Simulation summary

r2SCAN meta-GGA gives Zn4O3S in I-42m a maximum thickness-shear electromechanical coupling coefficient k² of 7.6 %, a thin-film piezo coefficient e31f (max.) of 0.68 C m⁻² and an energy harvesting figure of merit in the optimum orientation of 5.2 GPa. r2SCAN meta-GGA predicts that the Pb_{Si} defect in amorphous Si–N–O (40 at.% Si, 40 at.% N and 20 at.% O) (⟨…⟩ over sites) (remark: the same calculation in HSE06 failed its lab check in oxides; a learned potential made the glass) has a transition level ε(1+/0) measured from the VBM of -0.20 eV, a transition level ε(0/1-) measured from the VBM of 1.59 eV, a transition level ε(1-/2-) measured from the VBM of 1.41 eV and a transition level ε(0/2-) measured from the VBM of 1.50 eV.